DFT results

| Formula | Space group | Method | Result |
|---|---|---|---|
| Na2PuZrTe4 | P2/m | r2SCAN+rVV10 | unit-cell volume 240.7 Å³; number of formula units Z 1 |
| intermetallic IrGa2 | Fm-3m | r2SCAN+rVV10 | unit-cell volume 201.1 Å³; number of formula units Z 4 |
| lead aluminum zirconium oxide (PbAl2ZrO6) | I-42m | MACE-MPA-0+D3(BJ) (machine-learned potential) | unit-cell volume (Z = 2) 211.2 Å³ |
| intermetallic Mo3Ir | P-6m2 | r2SCAN | unit-cell volume (4 atoms) 61.41 Å³ |
| α-BeCl2 | Ibam | LDA | unit-cell volume (12 atoms) 242.4 Å³ |
| SnPb2GeAs4 | I-4 | r2SCAN | unit-cell volume 456.0 Å³; number of formula units Z 2 |
| antifluorite Na2Se | Fm-3m | LDA | unit-cell volume (12 atoms) 293.7 Å³; volume per atom 24.48 Å³ |
| silver titanium tungsten sulfide (Ag2TiWS6) | R3 | MACE-MPA-0 (machine-learned potential) | unit-cell volume (hexagonal axes, 30 atoms) 592.2 Å³ |
| intermetallic ZrCu2Ni2Ga | Imm2 | PBEsol | unit-cell volume (Z = 2) 156.2 Å³ |
| B2 RuSc | Pm-3m | optB88-vdW | unit-cell volume 32.72 Å³; number of atoms in the cell 2; volume per atom 16.36 Å³ |
| cesium silver hafnium sulfide (Cs2Ag2HfS4) | C222 | r2SCAN | unit-cell volume (Z = 2) 529.5 Å³ |
| lanthanum yttrium oxide (LaYO2) | R-3m | TM | unit-cell volume (hexagonal axes, Z = 3) 249.1 Å³; volume per atom 20.76 Å³ |
| CuGa7Al8Sb16 | P1 | HSEsol | unit-cell volume 900.8 Å³; number of atoms in the cell 32 |
| Hg5S2SeTe2 | C2/m | r2SCAN | unit-cell volume 496.1 Å³; number of atoms in the cell 20 |
| yttrium iron gallium carbide (YFe2Ga2C) | P4/mmm | MACE-MPA-0 (machine-learned potential) | unit-cell volume 83.12 Å³; number of formula units Z 1; volume per atom 13.85 Å³ |
| thorium gold silicide (ThAu2Si2) | I4/mmm | r2SCAN | unit-cell volume 191.5 Å³; number of formula units Z 2; volume per atom 19.15 Å³ |
| intermetallic HfFeAl | Amm2 | r2SCAN | unit-cell volume (24 atoms) 375.8 Å³ |
| manganese nickel sulfide (MnNi3S4) | P-43m | r2SCAN+rVV10 | unit-cell volume 130.9 Å³; number of atoms in the cell 8; volume per atom 16.37 Å³ |
| cadmium chloride (CdCl2) | R-3m | optB88-vdW | unit-cell volume (hexagonal axes, 9 atoms) 225.6 Å³; volume per atom 25.06 Å³ |
| intermetallic Al2Pt | I4/mmm | rVV10 | unit-cell volume (6 atoms) 93.73 Å³; volume per atom 15.62 Å³ |
| potassium indium plutonium bromide (K2InPuBr6) | P2_1/c | r2SCAN+U | unit-cell volume (20 atoms) 740.2 Å³ |
| intermetallic TiWIr6 | P-6m2 | PBEsol | unit-cell volume (Z = 1) 113.5 Å³ |
| lead gallium zirconium chloride (PbGa2ZrCl8) | P2/m | r2SCAN+rVV10 | unit-cell volume (Z = 1) 354.7 Å³ |
| barium silver telluride (BaAg4Te3) | Cm | r2SCAN+rVV10 | unit-cell volume (16 atoms) 449.6 Å³ |
| GaHg2CuSe3S | Cc | r2SCAN | unit-cell volume 784.5 Å³; number of atoms in the cell 32 |
| zinc chromium tungsten nitride (Zn17CrW18N36) | C2/m | r2SCAN | unit-cell volume (Z = 2) 1417 Å³ |
| (SClF2)(AsF6) | P21 | r2SCAN+D4 | unit-cell volume (22 atoms) 329.6 Å³ |
| B20 CoSi | P2_13 | PET-OMat-S+D3(BJ) (machine-learned potential) | unit-cell volume (8 atoms) 83.96 Å³; volume per atom 10.50 Å³ |
| Ta6CN5 | P-6m2 | optB88-vdW | unit-cell volume 132.7 Å³; number of formula units Z 1 |
| intermetallic V4NiGa | Cmmm | HSE06 | unit-cell volume 155.6 Å³; number of atoms in the cell 12 |
| intermetallic Nb3MoAl4 | Amm2 | SevenNet-0 (machine-learned potential) | unit-cell volume (16 atoms) 266.6 Å³ |
| MnSnO4H2 | Fdd2 | r2SCAN+rVV10 | unit-cell volume (Z = 8) 597.8 Å³ |